BaLaCuSe3 (space group #62) by r2SCAN+rVV10 -> vibrational free energy F_vib at T = 50 K 21 meV/atom, vibrational free energy F_vib at T = 100 K 15 meV/atom, vibrational free energy F_vib at T = 200 K -11 meV/atom, vibrational free energy F_vib at T = 298 K -49 meV/atom, vibrational free energy F_vib at T = 600 K -209 meV/atom, vibrational free energy F_vib at T = 1000 K -480 meV/atom
KNO2 (space group #8) by r²SCAN -> vibrational free energy F_vib at T = 50 K 69 meV/atom, vibrational free energy F_vib at T = 100 K 65 meV/atom, vibrational free energy F_vib at T = 200 K 45 meV/atom, vibrational free energy F_vib at T = 298 K 17 meV/atom, vibrational free energy F_vib at T = 600 K -106 meV/atom, vibrational free energy F_vib at T = 1000 K -322 meV/atom
La2GeI2 (space group R-3m) by r2SCAN+rVV10 -> vibrational free energy F_vib at T = 50 K 17 meV/atom, vibrational free energy F_vib at T = 100 K 9 meV/atom, vibrational free energy F_vib at T = 200 K -20 meV/atom, vibrational free energy F_vib at T = 298 K -62 meV/atom, vibrational free energy F_vib at T = 600 K -235 meV/atom, vibrational free energy F_vib at T = 1000 K -524 meV/atom
wurtzite LiCl by r²SCAN -> vibrational free energy F_vib at T = 50 K 43 meV/atom, vibrational free energy F_vib at T = 100 K 40 meV/atom, vibrational free energy F_vib at T = 200 K 24 meV/atom, vibrational free energy F_vib at T = 298 K 0.0 meV/atom, vibrational free energy F_vib at T = 600 K -117 meV/atom, vibrational free energy F_vib at T = 1000 K -330 meV/atom
In4As3P (space group #215) by r2SCAN+rVV10 -> vibrational free energy F_vib at T = 50 K 29 meV/atom, vibrational free energy F_vib at T = 100 K 24 meV/atom, vibrational free energy F_vib at T = 200 K 2 meV/atom, vibrational free energy F_vib at T = 298 K -31 meV/atom, vibrational free energy F_vib at T = 600 K -175 meV/atom, vibrational free energy F_vib at T = 1000 K -426 meV/atom
Rh3Te2 (space group #63) by r²SCAN -> vibrational free energy F_vib at T = 50 K 24 meV/atom, vibrational free energy F_vib at T = 100 K 19 meV/atom, vibrational free energy F_vib at T = 200 K -4 meV/atom, vibrational free energy F_vib at T = 298 K -39 meV/atom, vibrational free energy F_vib at T = 600 K -189 meV/atom, vibrational free energy F_vib at T = 1000 K -447 meV/atom
Sr3GeTe4 (space group #31) by r2SCAN+rVV10 -> vibrational free energy F_vib at T = 50 K 16 meV/atom, vibrational free energy F_vib at T = 100 K 8 meV/atom, vibrational free energy F_vib at T = 200 K -23 meV/atom, vibrational free energy F_vib at T = 298 K -65 meV/atom, vibrational free energy F_vib at T = 600 K -241 meV/atom, vibrational free energy F_vib at T = 1000 K -535 meV/atom
Mg2ScCr3S8 (space group #166) by r²SCAN -> vibrational free energy F_vib at T = 50 K 46 meV/atom, vibrational free energy F_vib at T = 100 K 45 meV/atom, vibrational free energy F_vib at T = 200 K 33 meV/atom, vibrational free energy F_vib at T = 298 K 13 meV/atom, vibrational free energy F_vib at T = 600 K -91 meV/atom, vibrational free energy F_vib at T = 1000 K -286 meV/atom
InGaSb2 (space group #122) by r2SCAN+rVV10 -> vibrational free energy F_vib at T = 50 K 23 meV/atom, vibrational free energy F_vib at T = 100 K 17 meV/atom, vibrational free energy F_vib at T = 200 K -9 meV/atom, vibrational free energy F_vib at T = 298 K -46 meV/atom, vibrational free energy F_vib at T = 600 K -203 meV/atom, vibrational free energy F_vib at T = 1000 K -471 meV/atom
CsZnBP2O8 (space group P-1) by r²SCAN -> vibrational free energy F_vib at T = 50 K 96 meV/atom, vibrational free energy F_vib at T = 100 K 93 meV/atom, vibrational free energy F_vib at T = 200 K 83 meV/atom, vibrational free energy F_vib at T = 298 K 67 meV/atom, vibrational free energy F_vib at T = 600 K -12 meV/atom, vibrational free energy F_vib at T = 1000 K -167 meV/atom
yttrium aluminium monoclinic (Y4Al2O9) by r²SCAN -> vibrational free energy F_vib at T = 50 K 70 meV/atom, vibrational free energy F_vib at T = 100 K 69 meV/atom, vibrational free energy F_vib at T = 200 K 60 meV/atom, vibrational free energy F_vib at T = 298 K 45 meV/atom, vibrational free energy F_vib at T = 600 K -38 meV/atom, vibrational free energy F_vib at T = 1000 K -203 meV/atom
AgSb2TeSe3 (space group #166) by r2SCAN+rVV10 -> vibrational free energy F_vib at T = 50 K 17 meV/atom, vibrational free energy F_vib at T = 100 K 8 meV/atom, vibrational free energy F_vib at T = 200 K -24 meV/atom, vibrational free energy F_vib at T = 298 K -67 meV/atom, vibrational free energy F_vib at T = 600 K -245 meV/atom, vibrational free energy F_vib at T = 1000 K -541 meV/atom
AgMg2InSe4 (space group #121) by r2SCAN+rVV10 -> vibrational free energy F_vib at T = 50 K 28 meV/atom, vibrational free energy F_vib at T = 100 K 22 meV/atom, vibrational free energy F_vib at T = 200 K -1 meV/atom, vibrational free energy F_vib at T = 298 K -36 meV/atom, vibrational free energy F_vib at T = 600 K -184 meV/atom, vibrational free energy F_vib at T = 1000 K -441 meV/atom
CaMg2MnS4 (space group #139) by r²SCAN -> vibrational free energy F_vib at T = 50 K 37 meV/atom, vibrational free energy F_vib at T = 100 K 35 meV/atom, vibrational free energy F_vib at T = 200 K 20 meV/atom, vibrational free energy F_vib at T = 298 K -5 meV/atom, vibrational free energy F_vib at T = 600 K -124 meV/atom, vibrational free energy F_vib at T = 1000 K -341 meV/atom
SrZn2O3 (space group #71) by r²SCAN -> vibrational free energy F_vib at T = 50 K 49 meV/atom, vibrational free energy F_vib at T = 100 K 47 meV/atom, vibrational free energy F_vib at T = 200 K 35 meV/atom, vibrational free energy F_vib at T = 298 K 13 meV/atom, vibrational free energy F_vib at T = 600 K -92 meV/atom, vibrational free energy F_vib at T = 1000 K -288 meV/atom
BaNi4O8 (space group R-3m) by r2SCAN+U -> vibrational free energy F_vib at T = 50 K 76 meV/atom, vibrational free energy F_vib at T = 100 K 75 meV/atom, vibrational free energy F_vib at T = 200 K 68 meV/atom, vibrational free energy F_vib at T = 298 K 54 meV/atom, vibrational free energy F_vib at T = 600 K -20 meV/atom, vibrational free energy F_vib at T = 1000 K -173 meV/atom
RbLaSe4 (space group #125) by r2SCAN+rVV10 -> vibrational free energy F_vib at T = 50 K 21 meV/atom, vibrational free energy F_vib at T = 100 K 14 meV/atom, vibrational free energy F_vib at T = 200 K -14 meV/atom, vibrational free energy F_vib at T = 298 K -53 meV/atom, vibrational free energy F_vib at T = 600 K -217 meV/atom, vibrational free energy F_vib at T = 1000 K -494 meV/atom
Ca3SbN (space group #221) by r²SCAN -> vibrational free energy F_vib at T = 50 K 38 meV/atom, vibrational free energy F_vib at T = 100 K 35 meV/atom, vibrational free energy F_vib at T = 200 K 18 meV/atom, vibrational free energy F_vib at T = 298 K -8 meV/atom, vibrational free energy F_vib at T = 600 K -131 meV/atom, vibrational free energy F_vib at T = 1000 K -353 meV/atom
lizardite (Mg3Si2O5(OH)4) (space group #157) by r2SCAN+rVV10 -> vibrational free energy F_vib at T = 50 K 137 meV/atom, vibrational free energy F_vib at T = 100 K 136 meV/atom, vibrational free energy F_vib at T = 200 K 132 meV/atom, vibrational free energy F_vib at T = 298 K 122 meV/atom, vibrational free energy F_vib at T = 600 K 64 meV/atom, vibrational free energy F_vib at T = 1000 K -61 meV/atom
ZnSeO4·H2O (space group #15) by r²SCAN -> vibrational free energy F_vib at T = 50 K 127 meV/atom, vibrational free energy F_vib at T = 100 K 125 meV/atom, vibrational free energy F_vib at T = 200 K 116 meV/atom, vibrational free energy F_vib at T = 298 K 102 meV/atom, vibrational free energy F_vib at T = 600 K 27 meV/atom, vibrational free energy F_vib at T = 1000 K -120 meV/atom
AgAuS2 (space group C2/m) by r2SCAN+rVV10 -> vibrational free energy F_vib at T = 50 K 32 meV/atom, vibrational free energy F_vib at T = 100 K 26 meV/atom, vibrational free energy F_vib at T = 200 K 3 meV/atom, vibrational free energy F_vib at T = 298 K -30 meV/atom, vibrational free energy F_vib at T = 600 K -174 meV/atom, vibrational free energy F_vib at T = 1000 K -424 meV/atom
HoP5 (space group #11) by r²SCAN -> vibrational free energy F_vib at T = 50 K 50 meV/atom, vibrational free energy F_vib at T = 100 K 48 meV/atom, vibrational free energy F_vib at T = 200 K 35 meV/atom, vibrational free energy F_vib at T = 298 K 14 meV/atom, vibrational free energy F_vib at T = 600 K -91 meV/atom, vibrational free energy F_vib at T = 1000 K -287 meV/atom
Ca2PbAlF9 (space group #2) by r2SCAN+rVV10 -> vibrational free energy F_vib at T = 50 K 52 meV/atom, vibrational free energy F_vib at T = 100 K 50 meV/atom, vibrational free energy F_vib at T = 200 K 38 meV/atom, vibrational free energy F_vib at T = 298 K 18 meV/atom, vibrational free energy F_vib at T = 600 K -84 meV/atom, vibrational free energy F_vib at T = 1000 K -275 meV/atom
LiYW2O8 (space group #13) by r²SCAN -> vibrational free energy F_vib at T = 50 K 71 meV/atom, vibrational free energy F_vib at T = 100 K 69 meV/atom, vibrational free energy F_vib at T = 200 K 60 meV/atom, vibrational free energy F_vib at T = 298 K 43 meV/atom, vibrational free energy F_vib at T = 600 K -43 meV/atom, vibrational free energy F_vib at T = 1000 K -213 meV/atom